Computed values

[DFT (r2SCAN)] NaSrLaBr6 (P-31c): unit cell volume = 645.5 Å³, number of formula units Z = 2
[DFT (PBEsol)] B2 PdIn: unit cell volume = 34.34 Å³, number of atoms in the cell = 2
[DFT (r2SCAN)] Li2ScNpS4 (P2/m): unit-cell volume = 158.5 Å³, number of formula units Z = 1, volume per atom = 19.81 Å³
[r2SCAN+rVV10] C12H11IN2O (P-1): cell volume V (54 atoms) = 561.6 Å³, volume per atom = 10.40 Å³
[PET-MAD-S 1.6+D3(BJ) (machine-learned potential)] Cd2HgSTe2 (Imm2): volume of the conventional unit cell (12 atoms) = 375.7 Å³
[revTPSS] CoAl2 (Fd-3m): unit-cell volume (Z = 32) = 1248 Å³
[LDA+U] HoNi3B2 (P6/mmm) (remark: not the ground state): volume of the conventional unit cell (Z = 1) = 63.07 Å³
[DFT (PBE)] Cs3Pt3In (C2/m): cell volume = 1015 Å³, number of formula units Z = 4
[r2SCAN+rVV10] Y7Sn3C2 (I4/mmm): unit-cell volume (24 atoms) = 593.8 Å³
[DFT (r2SCAN)] α-CsReO4: volume of the conventional unit cell = 515.0 Å³, number of atoms in the cell = 24
[DFT (PBEsol)] PdPtNi2 (P4/mmm): volume of the conventional unit cell = 50.88 Å³, number of formula units Z = 1
[DFT (r2SCAN)] CaZrNb2N4 (Pnnm): unit cell volume (16 atoms) = 184.5 Å³
[HISS] CsCl-type RhIn (Pm-3m): volume of the unit cell = 32.26 Å³, number of atoms in the cell = 2
[MACE-MPA-0 (machine-learned potential)] NiCo2Ge (Fm-3m): conventional cell volume (16 atoms) = 180.9 Å³
[DFT (PBE)] NiCo2Sn2 (P3m1): volume of the conventional unit cell (5 atoms) = 79.09 Å³, volume per atom = 15.82 Å³
[DFT (r2SCAN)] Ba4HfSn2RuO12 (R-3m): conventional cell volume (hexagonal axes) = 892.4 Å³, number of formula units Z = 3, volume per atom = 14.87 Å³
[r2SCAN+rVV10] InAlNbSe5 (Pc): volume of the unit cell = 828.2 Å³, number of formula units Z = 4, volume per atom = 25.88 Å³
[DFT (r2SCAN)] Ta2Mo3 (I4/mmm): volume of the conventional unit cell (10 atoms) = 164.4 Å³
[DFT (r2SCAN)] TaTiSi3C5 (Cm): conventional cell volume = 232.8 Å³, number of formula units Z = 2, volume per atom = 11.64 Å³
[PET-OMAD-S (machine-learned potential)] Zr2NbVSi4 (Pmmm): unit cell volume = 126.6 Å³, number of atoms in the cell = 8, volume per atom = 15.83 Å³
[DFT (r2SCAN)] Ca2Cu4Si3P (P4mm): unit-cell volume (Z = 1) = 158.3 Å³
[r2SCAN+rVV10] Mg3SnP2Se2 (P3m1): volume of the unit cell = 206.1 Å³, number of formula units Z = 1
[PET-OMat-S (machine-learned potential)] Ti4Si3Ge (P2/m): cell volume V = 120.9 Å³, number of formula units Z = 1
[DFT (LDA)] Pd2NiZn (Pmm2): cell volume = 51.38 Å³, number of formula units Z = 1
[DFT (r2SCAN)] Zr8OsRu (P-1): volume of the unit cell (10 atoms) = 207.7 Å³
[DFT (r2SCAN)] In2NSb (R3m): conventional cell volume (hexagonal axes) = 289.4 Å³, number of atoms in the cell = 12
[r2SCAN+U+rVV10] Tl4Mn3Cl10 (I4/mmm): volume of the unit cell (Z = 2) = 883.3 Å³
[PET-OMat-S (machine-learned potential)] K2WO4 (Fd-3m): unit-cell volume (56 atoms) = 1045 Å³, volume per atom = 18.66 Å³
[r2SCAN+rVV10] Ag2GaBSe4 (I-4): unit cell volume (16 atoms) = 346.1 Å³
[DFT (r2SCAN)] Cs4(CN)Br3 (R3m): cell volume (hexagonal axes) = 966.3 Å³, number of atoms in the cell = 27
[DFT (PBEsol)] PbSiC2 (R3m): conventional cell volume (hexagonal axes, 12 atoms) = 167.5 Å³
[DFT (r2SCAN)] La3Ga2AlCr2O12 (I4_1/acd): volume of the unit cell (Z = 8) = 2006 Å³